Simulation summary

At the DFT (r2SCAN) level, Na₅Co₂S₄Br in Imm2 shows a maximum atom-resolved spin moment of 2.314 Bohr magnetons.
At the DFT (r2SCAN) level, LiCdPO₄ in Pna2₁ shows an energy separation ΔE to the next valence band of 0.00 eV.
According to hybrid DFT (HSE06), CsYZnO₃ in Cmcm has a calculated band gap of 4.61 eV.
At the r2SCAN+rVV10 level, Li₃NbO₄(100)/SrTiO₃(100) shows a work of separation of 1.18 J/m^2, a closest atomic contact across the interface of 1.96 Å and an interface dipole potential of -0.566 eV.
At the r2SCAN+rVV10 level, a neutral vacancy on the yttrium sublattice (V_Y) in BaY₂S₄ in Pnma (Wyckoff position 4c at (0.07, 0.25, 0.39), Y-rich limit) shows an unrelaxed defect formation energy of 11.03 eV.
According to r2SCAN+U, V4O5 in I4/m has a shear modulus of 106 GPa and a Young's modulus E of 266 GPa.
At the hybrid DFT (HSE06) level, oxygen-site fluorine (F_O) in Ag₂GaAlO₄ in P3̄m1 (2d position, fractional coordinates 1/3, 2/3, 0.08) shows an E(1+/0) - E_VBM of 2.37 eV and an E_CBM - E(1+/0) of 0.06 eV.
At the DFT (r2SCAN) level, Ba₂CoAuN in P4/mmm shows a shortest Co–N distance of 1.79 Å, a shortest Ba–N distance of 2.88 Å and a shortest Ba–Au distance of 3.39 Å.